compound; symmetry; system; method; remark; result
RhPdBi intermetallic; P4/nmm; -; SCAN+rVV10; -; density of states within about 0.2 eV of the Fermi level 0.324 states/eV per atom
wolframite-type NiMoO4; P2/c; -0.8% uniaxial strain along [010]; PBEsol; -; net moment 0.3 μB/atom
SrPdP (strontium palladium phosphide); P6_3/mmc; -; r2SCAN; -; "percent change of axes for 1 percent of volume (a) 0.24; percent change of axes for 1 percent of volume (c) 0.53"
a-SiO2/predominantly crystalline HfO2 with an oxide dipole layer of La; -; -; r²SCAN with HSE06's opening; a learned potential made the glass; calculated slab gap 4.994 eV
BaSrMgSi2O7; P21; -; r2SCAN; -; "bulk over shear modulus 2.02; longitudinal sound speed 6.20 km/s; transverse sound speed 3.39 km/s; mean sound speed 3.78 km/s; Debye temperature 461 K; minimum lattice thermal conductivity 1.2 W/(m K)"
Mg2Al2S5; P-3m1; interstitial Al; r²SCAN+rVV10 with HSE06 band edges; further charges may be stable; "transition level above valence band (+3/+1) 1.45 eV; transition level below conduction band (+3/+1) 1.48 eV"
Sr(SCN)2; C2/c; -; r2SCAN; -; static permittivity 6
AsTeSe; Pm; -; optB86b-vdW; -; energy of formation 0.0 eV/atom
cubic inverse perovskite Ca3GeO; -; mobile electrons; r²SCAN with spin–orbit coupling; The undoped crystal's own electrons and holes change the coefficient by 10 μV/K or more up to 10¹⁹ per cm³ at 600 K and up to 10¹⁹ at 900 K, and the second set's often at heavier doping and lower temperature too. Those values, of which some even have their sign reversed, hang on the gap, and on giving electrons and holes the same relaxation time. r2SCAN usually makes a gap too narrow. HSE06 gives these bands a gap of 0.44 eV; "Seebeck coefficient at 900 K (doping 1e+18 per cm³) 18 μV/K; Seebeck coefficient at 900 K (doping 1e+19 per cm³) -109 μV/K; Seebeck coefficient at 900 K (doping 1e+20 per cm³) -148 μV/K"
BaBi2B4O10; P2_1/c; vanadium replacing bismuth, site 4e at 0.27 0.65 0.63; r²SCAN with HSE06 band edges; -; "unpaired electrons (charge +2) 0.00; unpaired electrons (charge +1) 1; unpaired electrons (charge 0) 2; unpaired electrons (charge -1) 3; unpaired electrons (charge -3) 3; unpaired electrons (charge -4) 4"
SrScIn; P4/nmm; -; r2SCAN; -; calculated band gap 0.0 eV
monoclinic HfO2; P21/c; Sc on Hf's site next to Ta on Hf's site; HSE06; shallow levels aren't counted; "highest stable charge 1 e; lowest stable charge -2 e"
BP(100)/GdNbO4(110); -; -; r²SCAN+rVV10; -; "shortest distance across 1.36 Å; interface dipole 2.83 eV"
Y3ScAs4 (yttrium scandium arsenide); Cmmm; -; r2SCAN; -; "interband ε2 (0.5 eV) 1.5; interband ε2 (0.75 eV) 0.26; interband ε2 (1 eV) 4.2; interband ε2 (1.25 eV) 12; interband ε2 (1.5 eV) 14; interband ε2 (2 eV) 11"
Mg6HfO8 (magnesium hafnium oxide); Fm-3m; p-type transport; r²SCAN with spin–orbit coupling; -; "Seebeck coefficient at 300 K (doping 1e+18 per cm³) 784 μV/K; Seebeck coefficient at 300 K (doping 1e+19 per cm³) 586 μV/K; Seebeck coefficient at 300 K (doping 1e+20 per cm³) 388 μV/K; Seebeck coefficient at 300 K (doping 1e+21 per cm³) 188 μV/K"
ZnSnGePAs; P1; -; PBEsol; -; energy of formation 0.0 eV/atom
Ca2ZrN2; P-3m1; -; r²SCAN+rVV10; -; "density 3.85 g/cm³; energy above competing phases 59 meV/atom; cohesive energy 5.41 eV/atom; states at Fermi level 0.34 per eV per atom"
Al3BP4; Cm; -; r2SCAN; -; "shear modulus (Hill average) 63.10 GPa; Young's modulus (Hill average) 156.6 GPa; Poisson's ratio (Hill average) 0.241; Vickers hardness (empirical estimate) 9.528 GPa; longitudinal speed of sound in a polycrystal 8.654 km/s; transverse speed of sound in a polycrystal 5.054 km/s"
ZnAl intermetallic; R-3m; -; r2SCAN; -; volume 15 Å³/atom
Sc5Co4Ru intermetallic; P4/mmm; -; r2SCAN; -; energy of formation -0.4 eV/atom
MnTi2NbO8 (manganese titanium niobium oxide); Cmmm; -; r²SCAN+U; -; "field gradient Vzz (Mn) -7.93 ×10²¹ V/m²; field gradient's asymmetry (Mn) 0.28; quadrupole coupling size (Mn) 63.3 MHz; highest NQR line (Mn) 18.7 MHz; field gradient Vzz (Ti) -3.43 ×10²¹ V/m²; field gradient's asymmetry (Ti) 0.86"
CaBi2O3(TeO3); R3; -; r²SCAN shifted to the HSE06 gap; -; "onset of direct absorption at 1 per μm 3.93 eV; calculated onset above band gap 0.55 eV; onset of direct absorption at 10 per μm 3.98 eV; direct absorption at 589 nm 0.00 per μm; efficiency of an ideal solar cell 0.5 μm thick by direct absorption 0.0 %"
WMo2Fe intermetallic; Cmmm; -; r2SCAN; -; net moment 0.0 μB/atom
AgCd2InSe4 (silver cadmium indium selenide); I-42m; p-type transport; HSE06 with spin–orbit coupling; -; "Seebeck coefficient at 300 K (doping 1e+18 per cm³) 466 μV/K; Seebeck coefficient at 300 K (doping 1e+19 per cm³) 280 μV/K; Seebeck coefficient at 300 K (doping 1e+20 per cm³) 133 μV/K; Seebeck coefficient at 300 K (doping 1e+21 per cm³) 48 μV/K"